Calculated properties

According to a learned potential, quasi-harmonic to first order, at constant pressure, on a structure that the potential relaxed and DFT didn't, rhombohedral perovskite praseodymium orthoaluminate (PrAlO3) has a heat capacity at constant pressure at 300 K by a learned potential of 93.5 J/(mol K).
At the PET-OMAD-S (machine-learned potential) level, CaMgS2 (P4/mmm) shows a mean linear thermal expansion coefficient at 300 K of 17.89 10⁻⁶/K, a mean Grüneisen parameter at 300 K of 1.882, a heat capacity at constant pressure at 300 K of 94.60 J/(mol K) and an entropy at 298.15 K of 115.28 J/(mol K).
At the r2SCAN, harmonic, at constant volume level, α-beryllium monoxide (BeO) shows a harmonic heat capacity at 298 K by r2SCAN of 25.0 J/(mol K). Experiment gives it a heat capacity of 25.4 J/(mol K) (298.15 K).
According to PBEsol, harmonic, NdRe6Si2 (I4/mmm) has a ratio of the lowest phonon gap's upper edge to its lower (1 if there is no gap) by PBEsol of 1.59, a zero-point energy by PBEsol of 35.1 meV per atom, a vibrational entropy at 298 K by PBEsol of 284.4 J/(mol K) and a harmonic heat capacity at 298 K by PBEsol of 206.1 J/(mol K).
At the r2SCAN, harmonic level, Y2ScB4N (P63/mmc) shows a ratio of the lowest phonon gap's upper edge to its lower (1 if there is no gap) by r2SCAN of 1.08, a zero-point energy by r2SCAN of 75.1 meV per atom and a vibrational entropy at 298 K by r2SCAN of 120.0 J/(mol K).
According to r2SCAN, harmonic, Li2BiInS4 (C2/c) has a ratio of the lowest phonon gap's upper edge to its lower (1 if there is no gap) by r2SCAN of 1, a zero-point energy by r2SCAN of 31.6 meV per atom and a vibrational entropy at 298 K by r2SCAN of 272.0 J/(mol K).
At the GGA-PBEsol level, PbSnS2 (R-3m) shows a lowest optical phonon at the zone centre (negative if imaginary) of 47.01 cm⁻¹, a mean linear thermal expansion coefficient at 300 K of 20.76 10⁻⁶/K, a thermal expansion coefficient across the c axis at 300 K of 22.44 10⁻⁶/K, a thermal expansion coefficient along the c axis at 300 K of 17.40 10⁻⁶/K, a mean Grüneisen parameter at 300 K of 2.315 and a heat capacity at constant pressure at 300 K of 100.80 J/(mol K).
According to a learned potential, harmonic, on a structure that the potential relaxed and DFT didn't, K2Al2As2O7 (P-3m1) has a ratio of the lowest phonon gap's upper edge to its lower (1 if there is no gap) by a learned potential of 1.09, a zero-point energy by a learned potential of 71.4 meV per atom and a vibrational entropy at 298 K by a learned potential of 276 J/(mol K).
At the PBEsol, harmonic, at constant volume level, Sc2PbTe (P-6m2) shows a harmonic heat capacity at 298 K by PBEsol of 95.6 J/(mol K).
At the PBEsol, quasi-harmonic to first order, at constant pressure, with the electrons' part, if any level, Ti5CuSb3 (P63/mcm) shows a heat capacity at constant pressure at 300 K by PBEsol of 216.9 J/(mol K).
At the PET-OMAD-S (machine-learned potential) level, BaScGeH (P-6m2) shows a lowest optical phonon at the zone centre (negative if imaginary) of 103.6 cm⁻¹, a mean linear thermal expansion coefficient at 300 K of 18.15 10⁻⁶/K, a thermal expansion coefficient across the c axis at 300 K of 5.073 10⁻⁶/K, a thermal expansion coefficient along the c axis at 300 K of 44.31 10⁻⁶/K, a mean Grüneisen parameter at 300 K of 1.503 and a heat capacity at constant pressure at 300 K of 83.84 J/(mol K).
At the PET-OMAD-S (machine-learned potential) level, cadmium monosulfide (CdS) (P63/mmc) shows an entropy at 298.15 K of 78.52 J/(mol K). Experiment gives CdS (P63mc) a standard entropy of 17 cal/(mol K) (298.16 K).
At the PET-OMAD-S (machine-learned potential) level, AgAl3 (Pm-3m) shows a lowest optical phonon at the zone centre (negative if imaginary) of 114.0 cm⁻¹, a mean linear thermal expansion coefficient at 300 K of 18.38 10⁻⁶/K, a mean Grüneisen parameter at 300 K of 2.103, a heat capacity at constant pressure at 300 K of 97.12 J/(mol K) and an entropy at 298.15 K of 137.68 J/(mol K).
At the PBEsol, quasi-harmonic to first order, at constant pressure, with the electrons' part, if any level, NdRu2BeC (Cmcm) shows a heat capacity at constant pressure at 300 K by PBEsol of 106.0 J/(mol K).
At the PBEsol, quasi-harmonic to first order, at constant pressure, with the electrons' part, if any level, YRu2B2 (Fddd) shows a heat capacity at constant pressure at 300 K by PBEsol of 102.0 J/(mol K).
At the GGA-PBEsol level, CuPt-ordered InGaP2 (R3m) shows a lowest optical phonon at the zone centre (negative if imaginary) of 63.15 cm⁻¹, a mean linear thermal expansion coefficient at 300 K of 5.249 10⁻⁶/K, a thermal expansion coefficient across the c axis at 300 K of 5.538 10⁻⁶/K, a thermal expansion coefficient along the c axis at 300 K of 4.673 10⁻⁶/K, a mean Grüneisen parameter at 300 K of 0.708 and a heat capacity at constant pressure at 300 K of 89.44 J/(mol K).
At the PBEsol, harmonic level, TmAgSn (P-62m) shows a vibrational entropy at 298 K by PBEsol of 130.8 J/(mol K), a lowest phonon among the waves that double the cell (negative if imaginary) by PBEsol of 25 cm⁻¹, a highest phonon at Γ without the LO shift by PBEsol of 171 cm⁻¹, a mean phonon frequency by PBEsol of 108 cm⁻¹, a zero-point energy by PBEsol of 20.2 meV per atom and a ratio of the lowest phonon gap's upper edge to its lower (1 if there is no gap) by PBEsol of 1.
According to PET-OMAD-S (machine-learned potential), Y4BiAs3 (Pm-3m) has a mean linear thermal expansion coefficient at 300 K of 7.835 10⁻⁶/K, a mean Grüneisen parameter at 300 K of 1.096, a heat capacity at constant pressure at 300 K of 193.52 J/(mol K) and an entropy at 298.15 K of 300.96 J/(mol K).
At the harmonic phonons (r2SCAN+U, with PBE+U's Born charges) level, rhombohedral perovskite lanthanum orthochromite (LaCrO3) shows a mean phonon frequency by r2SCAN+U of 338 cm⁻¹, a top of the phonon spectrum by r2SCAN+U of 744 cm⁻¹, a zero-point energy by r2SCAN+U of 62.9 meV per atom and a harmonic heat capacity at 298 K by r2SCAN+U of 97.5 J/(mol K). Measurements on LaCrO3 (Pnma) find a heat capacity of 110.53 J/(mol K) (300 K).
According to PET-OMat corrected by r2SCAN, by thermodynamic integration, Ba2SrUO6 (P21/c) has a heat of fusion by a potential corrected by DFT of 229 kJ/mol, a change of volume on melting by a potential corrected by DFT of 16.3 % and a melting point of 2375 K.
According to PBEsol, quasi-harmonic to first order, at constant pressure, with the electrons' part, if any, Ca2Pt3Si5 (Ibam) has a heat capacity at constant pressure at 300 K by PBEsol of 232 J/(mol K).
According to PET-OMAD, anharmonic (SCPH), at 300 K (on a structure that the potential relaxed and DFT didn't), LiCaI3 (C2/m) (temperature: 300) has a volume at 300 K by SCPH in a learned potential of 35.61 Å³ per atom and a vibrational entropy at 300 K by SCPH in a learned potential of 235.5 J/(mol K).
According to GGA-PBEsol, rock-salt ScS (Fm-3m) (at 5 GPa) has a mean linear thermal expansion coefficient at 300 K of 9.826 10⁻⁶/K, a mean Grüneisen parameter at 300 K of 1.714, a heat capacity at constant pressure at 300 K of 45.26 J/(mol K) and an entropy at 298.15 K of 49.62 J/(mol K).
At the r2SCAN+D4, harmonic level, mercury titanate (HgTiO3) (C2/m) shows a ratio of the lowest phonon gap's upper edge to its lower (1 if there is no gap) by r2SCAN of 1, a zero-point energy by r2SCAN of 62.6 meV per atom and a vibrational entropy at 298 K by r2SCAN of 113.5 J/(mol K).
According to PBEsol, quasi-harmonic to first order, at constant pressure, with the electrons' part, if any, YbAg2 (Imma) has a heat capacity at constant pressure at 300 K by PBEsol of 77.1 J/(mol K).
At the a learned potential, harmonic, at constant volume, on a structure that the potential relaxed and DFT didn't level, CsAuO2 (Cmcm) shows a harmonic heat capacity at 298 K by a learned potential of 82.0 J/(mol K).
According to GGA-PBEsol, PbSb2O6-type calcium metaantimonate (CaSb2O6) has a lowest optical phonon at the zone centre (negative if imaginary) of 136.6 cm⁻¹, a mean linear thermal expansion coefficient at 300 K of 7.145 10⁻⁶/K, a mean Grüneisen parameter at 300 K of 0.868, a heat capacity at constant pressure at 300 K of 167.76 J/(mol K) and an entropy at 298.15 K of 165.06 J/(mol K).
At the PET-OMAD, quasi-harmonic to first order, at constant pressure (on a structure that the potential relaxed and DFT didn't) level, HfNb4SnC4 (R-3m) shows a heat capacity at constant pressure at 300 K by a learned potential of 198 J/(mol K).
At the GGA-PBEsol level, NaYSe2 (R-3m) shows an entropy at 298.15 K of 149.04 J/(mol K).
According to GGA-PBEsol, GaAl2N3 (I-4m2) has a lowest optical phonon at the zone centre (negative if imaginary) of 210.6 cm⁻¹, a mean linear thermal expansion coefficient at 300 K of 3.345 10⁻⁶/K, a mean Grüneisen parameter at 300 K of 0.798, a heat capacity at constant pressure at 300 K of 96.84 J/(mol K) and an entropy at 298.15 K of 74.10 J/(mol K).
At the PET-MAD, by thermodynamic integration level, Na2MgF4 (Pbam) shows a melting point by a universal potential of 972 K, a heat of fusion by a universal potential of 74.9 kJ/mol and a change of volume on melting by a universal potential of 11.5 %.
According to PET-OMAD-S (machine-learned potential), rutile germanium(IV) oxide (GeO2) has a lowest optical phonon at the zone centre (negative if imaginary) of 131.1 cm⁻¹, a mean linear thermal expansion coefficient at 300 K of 5.375 10⁻⁶/K, a thermal expansion coefficient across the c axis at 300 K of 6.991 10⁻⁶/K, a thermal expansion coefficient along the c axis at 300 K of 2.144 10⁻⁶/K, a mean Grüneisen parameter at 300 K of 1.163 and a heat capacity at constant pressure at 300 K of 52.50 J/(mol K). In experiments on GeO2 (P42/mnm), the linear thermal expansion coefficient is 4.51 10⁻⁶/K (tetragonal, 300 K, directional average), the linear thermal expansion coefficient is 7.01 10⁻⁶/K (tetragonal, in the basal plane, 300 K), the linear thermal expansion coefficient is 1.61 10⁻⁶/K (tetragonal, along c, 300 K), the Grüneisen parameter is 1.166 (rutile, 293 K, thermal, from Hill average bulk modulus, ultrasonic pulse) and the heat capacity is 50.166 J/(mol K) (crII, 298.15 K).